Calculations on monoclinic PdIrTe4 (P2/m, monoclinic) with r2SCAN+rVV10 yield a mean atomic volume of 24.6 A^3/atom.